First-principles data

crystal & symmetry & system & measured & theory & result \\
\hline
Na₂GeSeCl₂ & Pmn2₁, orthorhombic & - & - & DD-r2SCANH with spin-orbit coupling & calculated band gap E_g 1.31 eV \\
Sn₃Se₂S₄ & P1̄, triclinic & sheet, 2 ML & - & MACE-MPA-0+D3(BJ) (machine-learned potential) & cleavage energy 0.36 J/m^2 \\
CuTlGa₃ & P4/nmm, tetragonal & - & - & r2SCAN with the coupling to phonons & electronic specific heat coefficient γ calculated with r2SCAN 8.91 mJ/(mol K²) \\
ScInN₂ & P4̄m2, tetragonal & - & - & PBEsol & harmonic mean of the directional hole effective masses 1.099 m_e; Hill shear modulus 44.05 GPa; modulus of elasticity (Hill average) 119.7 GPa; elastic stiffness c11 232.6 GPa; elastic stiffness c12 76.53 GPa \\
wurtzite MgS & - & - & - & WC & Hill shear modulus 16.33 GPa; modulus of elasticity (Hill average) 44.60 GPa; elastic stiffness c11 80.55 GPa; elastic stiffness c12 48.81 GPa; elastic stiffness c13 44.04 GPa \\
VO(OH) & Pmn21 & - & - & r²SCAN & volume 8.2 Å³ per atom \\
rock-salt SnAs & Fm3̄m, cubic & - & a = 5.716 Å (B1) & PBEsol & length of lattice vector a 5.714 angstrom; mass density 6.895 g/cm^3; mean NN distance 2.857 angstrom; avg. distance from As to its 6 NNs 2.857 angstrom \\
TlIrO3 & P63/mmc & - & - & r2SCAN+rVV10 & calculated band gap E_g 0.00 eV \\